Calculated properties

formula, space group, measured, functional, E_form [eV atom⁻¹]
Li3BeAsS, P4/nmm, -, r2SCAN meta-GGA, -1.00
PdCs₃H₃, P4/mmm, -, r2SCAN meta-GGA, -0.25
InScO₃, R3c, -, r2SCAN meta-GGA, -2.81
NbMo4Si3, C2/m, -, DFT (PBE), -0.46
Pd2AuAgSn, P3m1, -, DFT (PBEsol), -0.19
LiCl, P6₃/mmc, "LiCl (NaCl structure, Fm-3m): formation enthalpy -96 kcal/mol (298 K)", r2SCAN meta-GGA, -2.05
Pd₅Sc₄Na₂, I4/mmm, -, r2SCAN+rVV10, -0.70
CsKAu, C2/m, -, r2SCAN meta-GGA, -0.23
BiSnAsTe, F-43m, -, r2SCAN+rVV10, -0.13
Hg₃Mg₁₄Ce₂, R-3m, -, DFT (PBE), -0.12
Ba3MnS5, P63/m, -, r2SCAN+rVV10, -1.89
AuSCl, P2₁/m, -, HSE06+D3, -0.06